Computed values

| Compound | Symmetry | Case | Method | Remark | Result |
|---|---|---|---|---|---|
| monoclinic ZrO2 | P21/c | C on O's site next to Y on Zr's site | HSE06 | C_O–Y_Zr(+5) may not be converged; C_O(+6) may not be converged | pair binding energy for C(O)^{••••••} + Y(Zr)′ → (C(O)–Y(Zr))^{•••••} (positive means attraction) 1.42 eV |
| HfZrO4 | Pc | defect pair of a substitutional W impurity at the Hf site and a vacant O site (WHf–VO), an ordered alloy | HSE06 | some electrons of W_Hf–v_O(-4) may be the host's own; some electrons of W_Hf(-6) may be the host's own; W_Hf(-6) may not be converged; the host may rearrange around W_Hf(-6) | pair binding energy for E_F at the CBM (positive means attraction) 0.92 eV |
| α-quartz SiO2 | P3221 | defect pair of a substitutional B impurity at the Si site and a substitutional Ge impurity at the Si site (BSi–GeSi) | r2SCAN | - | pair binding energy for B(Si)^{×} + Ge(Si)^{×} → (B(Si)–Ge(Si))^{×} (positive means attraction) 0.14 eV |
| zinc-blende GaAs | F-43m | Sn on Ga's site next to Te on As's site | HSE06 | - | pair binding energy for E_F at the VBM (positive means attraction) -0.48 eV; pair binding energy for E_F at midgap (positive means attraction) -0.48 eV; pair binding energy for E_F at the CBM (positive means attraction) -0.07 eV; pair binding energy for neutral defects (positive means attraction) -0.07 eV |
| tungstenite (WS2) | P63/mmc | defect pair of a substitutional Mo impurity at the W site and a substitutional O impurity at the S site (MoW–OS) | r2SCAN | - | pair binding energy for Mo(W)^{×} + O(S)^{×} → (Mo(W)–O(S))^{×} (positive means attraction) -0.04 eV |
| monoclinic HfO2 | P21/c | defect pair of a substitutional Lu impurity at the Hf site and a substitutional Nb impurity at the Hf site (LuHf–NbHf) | r2SCAN | - | pair binding energy for Lu(Hf)′ + Nb(Hf)^{•} → (Lu(Hf)–Nb(Hf))^{×} (positive means attraction) 0.32 eV; pair binding energy for Lu(Hf)′ + Nb(Hf)^{×} → (Lu(Hf)–Nb(Hf))′ (positive means attraction) 0.07 eV; pair binding energy for Lu(Hf)′ + Nb(Hf)′ → (Lu(Hf)–Nb(Hf))′′ (positive means attraction) -0.17 eV |
| rutile GeO2 | - | defect pair of a substitutional Si impurity at the Ge site and a substitutional Si impurity at the Ge site (SiGe–SiGe) | PBE0 | - | pair binding energy for Si(Ge)^{×} + Si(Ge)^{×} → (Si(Ge)–Si(Ge))^{×} (positive means attraction) -0.03 eV |
| sinoite (Si2N2O) | - | defect pair of a substitutional C impurity at the N site and a substitutional P impurity at the Si site (CN–PSi) | HSE06 | - | pair binding energy for E_F at the VBM (positive means attraction) 0.32 eV; pair binding energy for E_F at midgap (positive means attraction) 1.72 eV; pair binding energy for neutral defects (positive means attraction) 4.43 eV |
| wurtzite AlN | - | defect pair of a substitutional Zn impurity at the Al site and a vacant N site (ZnAl–VN) | HSE06 | - | pair binding energy for Zn(Al)^{×} + Va(N)^{••} → (Zn(Al)–Va(N))^{••} (positive means attraction) 2.52 eV; pair binding energy for Zn(Al)′ + Va(N)^{••} → (Zn(Al)–Va(N))^{•} (positive means attraction) 2.04 eV; pair binding energy for Zn(Al)′ + Va(N)^{•} → (Zn(Al)–Va(N))^{×} (positive means attraction) 1.50 eV; pair binding energy for Zn(Al)′ + Va(N)^{×} → (Zn(Al)–Va(N))′ (positive means attraction) 0.86 eV; pair binding energy for Zn(Al)′ + Va(N)′ → (Zn(Al)–Va(N))′′ (positive means attraction) 0.19 eV |
| β-Ga2O3 | - | defect pair of a substitutional C impurity at the O site and a substitutional Ti impurity at the Ga site (CO–TiGa) | HSE06 | the host may rearrange around C_O–Ti_Ga(+5); C_O–Ti_Ga(+5) may not be converged | pair binding energy for C(O)^{••••} + Ti(Ga)^{•} → (C(O)–Ti(Ga))^{•••••} (positive means attraction) -1.74 eV |
| sphalerite ZnSe | - | defect pair of a substitutional Cl impurity at the Se site and a vacant Se site (ClSe–VSe) | r2SCAN | the host may rearrange around Cl_Se–v_Se(+1) | pair binding energy for Cl(Se)^{•} + Va(Se)^{×} → (Cl(Se)–Va(Se))^{•} (positive means attraction) 0.33 eV |
| zincblende AlAs | - | defect pair of a substitutional Be impurity at the Al site and a substitutional O impurity at the As site (BeAl–OAs) | r2SCAN | - | pair binding energy for Be(Al)′ + O(As)^{•} → (Be(Al)–O(As))^{×} (positive means attraction) 1.08 eV |
| zincblende SiGe | - | defect pair of a substitutional As impurity at the Si site and a vacant Ge site (AsSi–VGe), an ordered alloy | HSE06 | As_Si–v_Ge(-1) can rearrange into a lower defect; v_Ge(-2) can rearrange into a lower defect | pair binding energy for As(Si)^{•} + Va(Ge)′′ → (As(Si)–Va(Ge))′ (positive means attraction) 1.71 eV |
| 4H-SiC | - | defect pair of a C interstitial and interstitial F (C(i)–F(i)) | HSE06 | the host may rearrange around C_i–F_i(+1) | pair binding energy for C(i)^{••} + F(i)′ → (C(i)–F(i))^{•} (positive means attraction) 2.30 eV |
| Si-I | - | Al-vacancy complex (AlSi–VSi) | HSE06 | - | pair binding energy for Al(Si)′ + Va(Si)^{••} → (Al(Si)–Va(Si))^{•} (positive means attraction) 1.63 eV; pair binding energy for Al(Si)′ + Va(Si)^{•} → (Al(Si)–Va(Si))^{×} (positive means attraction) 1.50 eV; pair binding energy for Al(Si)′ + Va(Si)^{×} → (Al(Si)–Va(Si))′ (positive means attraction) 1.24 eV; pair binding energy for Al(Si)′ + Va(Si)′ → (Al(Si)–Va(Si))′′ (positive means attraction) 1.08 eV |
| β-Si3N4 | P63/m | defect pair of a substitutional P impurity at the Si site and a vacant Si site (PSi–VSi) | HSE06 | P_Si–v_Si(-5) may not be converged; P_Si–v_Si can rearrange into a lower defect; v_Si(-4) may not be converged; v_Si can rearrange into a lower defect | pair binding energy for P(Si)′ + Va(Si)′′′′ → (P(Si)–Va(Si))′′′′′ (positive means attraction) -0.46 eV |
| wurtzite GaN | P63mc | In on Ga's site next to a vacancy of Ga | r2SCAN | In_Ga–v_Ga can rearrange into a lower defect | pair binding energy for In(Ga)^{×} + Va(Ga)^{×} → (In(Ga)–Va(Ga))^{×} (positive means attraction) 0.00 eV; pair binding energy for In(Ga)^{×} + Va(Ga)′ → (In(Ga)–Va(Ga))′ (positive means attraction) 0.08 eV; pair binding energy for In(Ga)^{×} + Va(Ga)′′ → (In(Ga)–Va(Ga))′′ (positive means attraction) 0.06 eV; pair binding energy for In(Ga)^{×} + Va(Ga)′′′ → (In(Ga)–Va(Ga))′′′ (positive means attraction) 0.03 eV |
| bixbyite In2O3 | - | defect pair of a substitutional Sn impurity at the In site and interstitial F (Sn(In)–F(i)) | PBE0 | Sn_In–F_i(+1) is lower with its parts further apart; F_i can rearrange into a lower defect | pair binding energy for Sn(In)^{•} + F(i)^{×} → (Sn(In)–F(i))^{•} (positive means attraction) -0.13 eV |
| cubic Y2O3 | Ia-3 | defect pair of a substitutional Hf impurity at the Y site and a substitutional N impurity at the O site (HfY–NO) | HSE06 | - | pair binding energy for Hf(Y)^{•} + N(O)^{••} → (Hf(Y)–N(O))^{•••} (positive means attraction) -0.36 eV; pair binding energy for Hf(Y)^{•} + N(O)^{×} → (Hf(Y)–N(O))^{•} (positive means attraction) 0.32 eV; pair binding energy for Hf(Y)^{•} + N(O)′ → (Hf(Y)–N(O))^{×} (positive means attraction) 0.71 eV; pair binding energy for Hf(Y)^{×} + N(O)′ → (Hf(Y)–N(O))′ (positive means attraction) 0.46 eV |
| alpha-Al2O3 | R-3c | C on Al's site next to C on O's site | HSE06 | C_Al–C_O(+5) may not be converged; the host may rearrange around C_Al–C_O(+5); C_O(+4) may not be converged; a level of C_Al–C_O may be missing | pair binding energy for C(Al)^{•} + C(O)^{••••} → (C(Al)–C(O))^{•••••} (positive means attraction) 2.90 eV |
| wurtzite ZnO | P63mc | defect pair of a substitutional Na impurity at the Zn site and interstitial H (Na(Zn)–H(i)) | PBE0 | a level of Na_Zn may be missing | pair binding energy for Na(Zn)′ + H(i)^{•} → (Na(Zn)–H(i))^{×} (positive means attraction) 0.99 eV |
| anatase TiO2 | I41/amd | defect pair of a substitutional Nb impurity at the Ti site and a vacant Ti site (NbTi–VTi) | HSE06 | - | pair binding energy for E_F at the CBM (positive means attraction) 0.57 eV |
| CaF2 | Fm-3m | defect pair of a substitutional La impurity at the Ca site and a vacant F site (LaCa–VF) | HSE06 | - | pair binding energy for neutral defects (positive means attraction) 1.01 eV |
| zinc-blende InP | F-43m | Se on P's site next to a vacancy of In | r2SCAN | Se_P–v_In can rearrange into a lower defect; v_In can rearrange into a lower defect | pair binding energy for Se(P)^{•} + Va(In)′ → (Se(P)–Va(In))^{×} (positive means attraction) 0.94 eV; pair binding energy for Se(P)^{•} + Va(In)′′ → (Se(P)–Va(In))′ (positive means attraction) 1.17 eV; pair binding energy for Se(P)^{•} + Va(In)′′′ → (Se(P)–Va(In))′′ (positive means attraction) 1.39 eV |